According to DFT (PBE), HfCs2Te3 in Cmcm, No. 63 has a volumetric mass density of 5.24 g cm⁻³, an E_hull (compound itself excluded from the hull) of 17 meV atom⁻¹, a cohesive energy (E_coh) of 3.43 eV atom⁻¹ and a D(EF) of 0.09 per eV per atom.